Calculated properties

DFT (r2SCAN) gives Zr$_4$Ru in No. 87 an enthalpy of formation of -0.3 eV/atom.
r²SCAN+U gives manganese aluminum oxide in No. 62 an enthalpy of formation of -2.9 eV/atom. When MnAl2O4 (cubic, Fd-3m) is measured, the formation enthalpy is -2100.4 kJ/mol (298 K).
DFT (r2SCAN) predicts that Co$_3$Pd$_5$ in No. 123 has an enthalpy of formation of 0.0 eV/atom.
hybrid DFT (HSE06) predicts that Au$_2$CdSiTe$_4$ in No. 121 has an enthalpy of formation of -0.2 eV/atom.